According to DFT-r2SCAN, YRh2Pt (R-3m) has a plasma frequency ωp of 3.36 eV, an RMS Fermi velocity of 4.16 ×10⁵ m/s, a ρ·λ of 18.8 ×10⁻¹⁶ Ω m², a ħω_p,min of 3.22 eV, a maximum plasma energy ħω_p of 3.42 eV and a ρ × λ (best axis) of 18.5 ×10⁻¹⁶ Ω m².
According to DFT-r2SCAN, Ga3Co2Eu (Cmcm) has a plasma frequency ωp of 1.76 eV, an RMS Fermi velocity of 1.73 ×10⁵ m/s, a ρ·λ of 30.3 ×10⁻¹⁶ Ω m², a ħω_p,min of 1.56 eV, a maximum plasma energy ħω_p of 2.05 eV and a ρ × λ (best axis) of 25.2 ×10⁻¹⁶ Ω m².
According to DFT-r2SCAN, Y3Zn2Ga7 (Cmmm) has a plasma frequency ωp of 4.77 eV, an RMS Fermi velocity of 6.68 ×10⁵ m/s, a ρ·λ of 15.3 ×10⁻¹⁶ Ω m², a ħω_p,min of 3.37 eV, a maximum plasma energy ħω_p of 5.47 eV and a ρ × λ (best axis) of 12.4 ×10⁻¹⁶ Ω m².
According to DFT-r2SCAN, Al2Ga8NiLa3 (Pmmm) has a plasma frequency ωp of 3.23 eV, an RMS Fermi velocity of 5.56 ×10⁵ m/s, a ρ·λ of 27.2 ×10⁻¹⁶ Ω m², a ħω_p,min of 1.92 eV, a maximum plasma energy ħω_p of 3.74 eV and a ρ × λ (best axis) of 20.0 ×10⁻¹⁶ Ω m².
According to DFT-r2SCAN, Zn2La2Ge (C2/m) has a plasma frequency ωp of 2.28 eV, an RMS Fermi velocity of 2.83 ×10⁵ m/s, a ρ·λ of 28.9 ×10⁻¹⁶ Ω m², a ħω_p,min of 1.66 eV, a maximum plasma energy ħω_p of 2.70 eV and a ρ × λ (best axis) of 20.7 ×10⁻¹⁶ Ω m².
According to DFT-r2SCAN, NiSi4P4 (P1) has a plasma frequency ωp of 0.85 eV, an RMS Fermi velocity of 2.62 ×10⁵ m/s, a ρ·λ of 186 ×10⁻¹⁶ Ω m², a ħω_p,min of 0.69 eV, a maximum plasma energy ħω_p of 1.00 eV and a ρ × λ (best axis) of 149 ×10⁻¹⁶ Ω m².
At the DFT-r2SCAN level, GaPt6Ni2 (C2/m) shows a plasma frequency ωp of 3.76 eV, an RMS Fermi velocity of 3.56 ×10⁵ m/s, a ρ·λ of 14.4 ×10⁻¹⁶ Ω m², a ħω_p,min of 3.50 eV, a maximum plasma energy ħω_p of 4.01 eV and a ρ × λ (best axis) of 13.2 ×10⁻¹⁶ Ω m².
At the DFT-r2SCAN level, NiSi3P3 (P21) shows a plasma frequency ωp of 1.88 eV, an RMS Fermi velocity of 2.53 ×10⁵ m/s, a ρ·λ of 39.5 ×10⁻¹⁶ Ω m², a ħω_p,min of 1.23 eV, a maximum plasma energy ħω_p of 2.47 eV and a ρ × λ (best axis) of 26.4 ×10⁻¹⁶ Ω m².
At the DFT-r2SCAN level, ZnRhMg2Ba (P4/mmm) shows a plasma frequency ωp of 4.28 eV, an RMS Fermi velocity of 5.63 ×10⁵ m/s, a ρ·λ of 17.1 ×10⁻¹⁶ Ω m², a ħω_p,min of 4.25 eV, a maximum plasma energy ħω_p of 4.34 eV and a ρ × λ (best axis) of 15.6 ×10⁻¹⁶ Ω m².
At the DFT-r2SCAN level, Ag4MgBa2Ge3 (P-4m2) shows a plasma frequency ωp of 3.83 eV, an RMS Fermi velocity of 5.86 ×10⁵ m/s, a ρ·λ of 21.0 ×10⁻¹⁶ Ω m², a ħω_p,min of 2.87 eV, a maximum plasma energy ħω_p of 4.22 eV and a ρ × λ (best axis) of 17.6 ×10⁻¹⁶ Ω m².
According to DFT-r2SCAN, Sn7Cu2Sr3 (Cmmm) has a plasma frequency ωp of 3.70 eV, an RMS Fermi velocity of 6.12 ×10⁵ m/s, a ρ·λ of 23.9 ×10⁻¹⁶ Ω m², a ħω_p,min of 2.54 eV, a maximum plasma energy ħω_p of 4.38 eV and a ρ × λ (best axis) of 17.8 ×10⁻¹⁶ Ω m².
According to DFT-r2SCAN, Bi2CuZr6 (P-62m) has a plasma frequency ωp of 2.75 eV, an RMS Fermi velocity of 2.92 ×10⁵ m/s, a ρ·λ of 19.5 ×10⁻¹⁶ Ω m², a ħω_p,min of 1.69 eV, a maximum plasma energy ħω_p of 4.11 eV and a ρ × λ (best axis) of 8.83 ×10⁻¹⁶ Ω m².